First-principles data

compound  space group  case  functional  result
Sc3Ga2Al6Ge(401) slab  C2/m  -  r²SCAN  work function φ 4.26 eV
NbRuRhGe  I-4m2  -  r²SCAN  Ge 4s PDOS per atom integrated over occupied states 1.3; occupied Ge 4s band center relative to the Fermi level -10.17 eV; Ge 4p PDOS per atom integrated over occupied states 2.8; occupied Ge 4p band center relative to the Fermi level -4.62 eV
V3N2  R-3c  -  r²SCAN  shear modulus of elasticity 137 GPa; elastic modulus 356 GPa
La2Sc2Sn2O  I4/mmm  -  r²SCAN  absolute value of the nuclear quadrupole coupling constant of scandium 7.75 MHz; highest ν_NQR(Sc) 1.63 MHz; principal component of the electric field gradient at the tin site 0.78 ×10²¹ V/m²; ηQ(Sn) 0.00; principal component of the electric field gradient at the oxygen site 0.84 ×10²¹ V/m²; ηQ(O) 0.00
LaCo2Si2  Fmmm  -  r²SCAN  cell parameter a 5.570 Å; lattice constant b 5.572 Å; c-axis length 10.33 Å; density ρ 6.482 g/cc; average nearest-neighbor distance 2.444 Å; avg. distance from Co to its 4 NNs 2.269 Å
Ti5MoAl2  I4/mmm  -  r²SCAN  principal component of the electric field gradient at the molybdenum site 5.25 ×10²¹ V/m²; ηQ(Mo) 0.03; absolute value of the nuclear quadrupole coupling constant of molybdenum 2.79 MHz; highest ν_NQR(Mo) 0.837 MHz; principal component of the electric field gradient at the aluminum site -1.69 ×10²¹ V/m²; ηQ(Al) 0.04
C16H28N2O2Zn  C2  -  rVV10  ΔHf -0.26 eV atom⁻¹
Mg2B24C(110) slab  P-4n2  outermost layer B, subsurface Mg, from the bulk band edges  HSE  CBM depth below vacuum 1.47 eV